Computed values

Calculations on Ca2Mg2GeSi (No. 99) with r2SCAN with spin–orbit coupling (remark: The undoped crystal's own electrons and holes change the coefficient by 10 μV/K or more up to 10¹⁸ per cm³ at 300 K, up to 10¹⁹ at 600 K and up to 10²⁰ at 900 K, and the second set's often at heavier doping and lower temperature too. Those values hang on the gap, and on giving electrons and holes the same relaxation time. r2SCAN usually makes a gap too narrow. HSE06 gives these bands a gap of 0.45 eV) yield a undoped Seebeck coefficient (300 K) of 29 μV/K, a undoped Seebeck coefficient (600 K) of 55 μV/K and a undoped Seebeck coefficient (900 K) of 47 μV/K.
Calculations on RhIn2 (No. 123) with DFT-r2SCAN yield a bulk modulus of 109 GPa.
With DFT-HSE06, we obtain for Zr_Y in Sr6YAl(BO3)6 (No. 148) a transition level above valence band (+1/0) of 5.23 eV, a transition level below conduction band (+1/0) of 1.59 eV, a transition level above valence band (0/-1) of 6.04 eV, a transition level below conduction band (0/-1) of 0.79 eV, a transition level above valence band (-1/-2) of 6.15 eV and a transition level below conduction band (-1/-2) of 0.67 eV.
With DFT-r2SCAN, we obtain for SrPtIrO6 (No. 149) a bulk over shear modulus of 2.55, a longitudinal sound speed of 4.61 km/s, a transverse sound speed of 2.34 km/s, a mean sound speed of 2.62 km/s, a Debye temperature of 323 K and a minimum lattice thermal conductivity of 0.89 W/(m K).
With r2SCAN+rVV10 with HSE06 band edges, we obtain for I on Se's site in La10Se19 (P42/n) (site 2a at 0.25 0.25 0.25) a transition level above valence band (+1/0) of 1.04 eV and a transition level below conduction band (+1/0) of 0.01 eV.
With r2SCAN with spin–orbit coupling, we obtain for mobile electrons in Tl2HgSnTe4 (No. 121) (remark: The undoped crystal's own electrons and holes change the coefficient by 10 μV/K or more up to 10¹⁸ per cm³ at 300 K, up to 10¹⁹ at 600 K and up to 10¹⁹ at 900 K, and the second set's often at heavier doping and lower temperature too. Those values hang on the gap, and on giving electrons and holes the same relaxation time. r2SCAN usually makes a gap too narrow. HSE06 gives these bands a gap of 0.38 eV) a Seebeck coefficient at 300 K (doping 1e+18 per cm³) of -346 μV/K, a Seebeck coefficient at 300 K (doping 1e+19 per cm³) of -186 μV/K, a Seebeck coefficient at 300 K (doping 1e+20 per cm³) of -61 μV/K and a Seebeck coefficient at 300 K (doping 1e+21 per cm³) of -38 μV/K.
With r2SCAN+rVV10, we obtain for In3TeI7 (No. 156) a volume of 37.5 Å³ per atom.
With BEEF-vdW, we obtain for HfTa2VC3 (No. 160) (+2% (0001) biaxial strain) a density of states within about 0.2 eV of the Fermi level of 0.727 states/eV per atom, an energy relative to the unstrained cell of 10.49 meV/atom and a mean in-plane stress, positive in tension of 6.948 GPa.
Calculations on Ge2Te3 (No. 162) with rev-vdW-DF2 yield a volume of 29.5 Å³ per atom.
Calculations on the O 1s core level of Ba2LaNbO6 (No. 12) (reference: IrO2, in space group 136) with DFT-r2SCAN yield a binding energy from the valence band top of 527.36 eV, a binding energy shift of -2.64 eV, an initial state part of the shift of -3.87 eV and a screening part of the shift of 1.23 eV.
Calculations on RbAgPuS3 (No. 11) with r2SCAN+rVV10 yield an electron density of states mass of 7.5 m_e, an effective density of conduction states at 300 K of 5.1e+20 per cm³, a distance to the next conduction band of its spin of 0.00 eV, a distance to the conduction bottom of the other spin of 1.34 eV, a hole mass of 1.6 m_e and a hole density of states mass of 2.4 m_e.
With DFT-r2SCAN, we obtain for Ru5InSi4 (No. 123) a shear modulus of 89.7 GPa, a Young's modulus of 239 GPa, a Poisson ratio of 0.33, a density of 9.22 g/cm³, a hydrostatic bulk modulus of 237 GPa and a universal anisotropy index of 1.3.
With HSE06 with spin–orbit coupling, we obtain for mobile electrons in InAlSnF6 (No. 8) a Seebeck coefficient at 600 K (doping 1e+18 per cm³) of -642 μV/K, a Seebeck coefficient at 600 K (doping 1e+19 per cm³) of -445 μV/K, a Seebeck coefficient at 600 K (doping 1e+20 per cm³) of -257 μV/K and a Seebeck coefficient at 600 K (doping 1e+21 per cm³) of -119 μV/K.
With DFT-r2SCAN, we obtain for Y3PN5 (No. 140) (remark: has imaginary modes) a most imaginary phonon frequency of -111 cm-1 and a highest phonon frequency of 981 cm-1.
Calculations on a (1 1 0)-oriented surface of Ba2ZnN2 (No. 139) (terminated by Ba2ZnN2 over Ba2ZnN2, from the bulk band edges) with DFT-r2SCAN yield a surface electron affinity of 2.14 eV.
With DFT-r2SCAN, we obtain for a (1 1 0)-oriented surface of C15 CaAl2 (No. 227) (terminated by a half-occupied layer of Al over CaAl) an outer atoms move out from slab middle (Al) of -0.21 Å.
With r2SCAN+rVV10, we obtain for C18H12N2O2 (P-1) a mean Bader charge (C) of 0.10 e, a mean Bader charge (H) of 0.07 e, a mean Bader charge (O) of -0.78 e and a mean Bader charge (N) of -0.56 e.
With DFT-HSE06, we obtain for V_Cd in sphalerite-type CdTe a transition level above valence band (0/-2) of 0.54 eV and a transition level below conduction band (0/-2) of 0.97 eV.
With r2SCAN+rVV10, we obtain for the 151Eu Mössbauer spectrum of Eu3Ge2As4 (P21/c) a mean isomer shift against EuF3 of -9.6 mm/s.
Calculations on Li_i in amorphous zinc-tin-oxygen (20 at.% Zn, 20 at.% Sn and 60 at.% O) (site average, Fermi energy at the valence-band edge, relative to body-centred cubic lithium) with DFT-r2SCAN (remark: the same calculation in HSE06 failed its lab check; a learned potential made the glass) yield a formation energy (charge +1) of -3.70 eV.
Calculations on Ca2Mn2C2N (No. 12) with r2SCAN with spin–orbit coupling yield an orbital moments (spins along [−0.14 0 1], Mn) of -0.002 μB.
Calculations on NdScSb (No. 139) with r2SCAN+rVV10 yield a density of 6.32 g/cm³.
With rev-vdW-DF2, we obtain for N (No. 71) (pressurized to 1.5 GPa) (remark: doubtful: two programs disagree under rev-vdW-DF2) a hole mass (harmonic mean over directions) of 4.582 m_e.
With DFT-r2SCAN, we obtain for La2AuO4 (No. 64) (remark: has imaginary modes) a most imaginary phonon frequency of -63 cm-1.
With r2SCAN+U, we obtain for AgTaO3 (No. 167) a shear modulus of 81 GPa and a Young's modulus of 214 GPa.
Calculations on electrons in CuMgInTe3 (Cm) with HSE06 with spin–orbit coupling yield a highest power factor over relaxation time (with a coefficient of at least 100 microvolt per K, 300 K) of 3.2 ×10¹⁰ W/(m K² s).
Calculations on Na2SrMnI6 (No. 146) with r2SCAN+U+rVV10 yield a formation energy of -1.38 eV per atom.
With DFT (LDA), we obtain for gamma-MoC (+2% [1-100] uniaxial strain) a volume of 10.1 Å³ per atom.
Calculations on V_S in ZnGa2S4 (No. 111) with DD-RSH-CAM yield a transition level above valence band (+2/0) of 1.65 eV, a transition level below conduction band (+2/0) of 2.10 eV, a transition level above valence band (0/-1) of 3.16 eV, a transition level below conduction band (0/-1) of 0.60 eV, a transition level above valence band (-1/-2) of 3.27 eV and a transition level below conduction band (-1/-2) of 0.48 eV.
Calculations on Mg3Zn7Al2 (No. 166) with DFT-r2SCAN yield a mean Bader basin volume (Mg) of 7.0 Å³, a mean Bader basin volume (Zn) of 20.3 Å³ and a mean Bader basin volume (Al) of 16.6 Å³.
With DFT-r2SCAN, we obtain for SrLa3Ni8 (No. 160) an electrons per atom (filled shells, La 5d) of 2.7, a band centre from the Fermi level (filled shells, La 5d) of -2.68 eV, an electrons per atom (filled shells, La 4f) of 0.3, a band centre from the Fermi level (filled shells, La 4f) of -1.85 eV, an electrons per atom (filled shells, Ni 3d) of 8.9 and a band centre from the Fermi level (filled shells, Ni 3d) of -1.80 eV.
With DFT-r2SCAN, we obtain for LaPd2Si2 (P4/nmm) a unscreened plasma energy of free electrons of 4.57 eV, a least unscreened plasma energy over polarisations of 2.97 eV, a lowest plasmon of 15.19 eV, a plasmonic quality −ε1/ε2 at 633 nm of 0.20, a sunlight absorbed by an opaque piece of 42 % and a daylight through a 10 nm film of 36 %.